First-principles data

With r2SCAN meta-GGA, we obtain for orthorhombic BaAg2Ga5 (Immm) a field gradient Vzz (Ba) of -3.21 ×10²¹ V/m², a field gradient's asymmetry (Ba) of 0.23, a quadrupole coupling size (Ba) of 18.3 MHz, a highest NQR line (Ba) of 9.24 MHz, a field gradient Vzz (Ag) of 3.34 ×10²¹ V/m² and a field gradient's asymmetry (Ag) of 0.12.
Calculations on WRh (Pmma) with GGA-PBEsol yield a density of states within about 0.4 eV of the Fermi level of 0.723 states/eV per atom.
Calculations on the point defect Nb_Te⁰ in tetragonal Nb2Te (P4/nmm) (24-atom host supercell) with r2SCAN+D3(BJ) yield a density of states within about 0.4 eV of the Fermi level of 0.632 states/eV per atom.
Calculations on tetragonal Ca2Ir4AlSi3 (P-4m2) with r2SCAN meta-GGA yield a unscreened plasma energy of free electrons of 4.08 eV, a least unscreened plasma energy over polarisations of 3.24 eV, a lowest plasmon of 18.91 eV, a plasmonic quality −ε1/ε2 at 633 nm of 0.17, a sunlight absorbed by an opaque piece of 42 % and a daylight through a 10 nm film of 30 %.
With r2SCAN meta-GGA, we obtain for the Co 2p core level of modderite (cobalt monoarsenide) (reference: CoTe2, in space group 164) a binding energy from the Fermi level of 778.30 eV, a binding energy shift of 0.24 eV, an initial state part of the shift of 0.42 eV and a screening part of the shift of -0.18 eV.
With GGA-PBEsol, we obtain for orthorhombic GeSiO4 (Cmmm) a formation energy of -2.22 eV per atom.
Calculations on triclinic In2SiS3 (P-1) with HSE06+SOC yield a undoped carriers of each sign (900 K) of 2.4e+15 per cm³.
With PBEsol+DMFT, we obtain for orthorhombic MnGa2SbO8 (Cmmm) a largest lasting moment of a d shell in the paramagnet of 2.265 μB, a largest instantaneous moment of a d shell of 2.677 μB and a mass enhancement of the quasiparticles of 1.893.
With r2SCAN+U, we obtain for monoclinic Sr2NiNbO6 (C2/m) a states at the Fermi level per eV per atom of its element (Sr 4d) of 0.002, a states at the Fermi level per eV per atom of its element (Ni 3d) of 0.39, a states at the Fermi level per eV per atom of its element (Nb 4d) of 0.038 and a states at the Fermi level per eV per atom of its element (O 2p) of 0.14.
With PET-MAD-S 1.6+D3(BJ) (machine-learned potential), we obtain for monoclinic LaSc2H3At6 (Cm) a volume of 27.4 Å³ per atom.
With r2SCAN meta-GGA, we obtain for tetragonal Sc2TaMn5B2 (P4/mbm) a states at the Fermi level of 0.46 per eV per atom.
With r2SCAN+SOC, we obtain for Y3CuGeSe7 (P63) a undoped Seebeck coefficient with scattering by density of states (900 K) of -546 μV/K.